PET-OMAD-S (machine-learned potential) gives MgCdSi2SbAs3 [P1] a unit cell volume of 199.6 Å³ and a number of formula units Z of 1.